Computed values

Within DFT (r2SCAN), triclinic Ni2PdPt5 intermetallic (P1, triclinic) is found to have a hull distance of 89 meV/atom, a cohesive energy (E_coh) of 5.25 eV atom⁻¹, a density of states at the Fermi level of 1.01 per eV per atom, an unrenormalised electronic heat capacity coefficient of 19.12 mJ/(mol K²), a D_calc of 17.25 g/cc and a formation energy per atom including spin-orbit coupling of -0.016 eV atom⁻¹.